Simulation summary

- MgHf2O5 (space group No. 63), uniaxial [001] strain of +2.25%, laterally clamped: DFT-PBE (remark: doubtful) orientationally averaged effective hole mass (harmonic average) 1.112 mₑ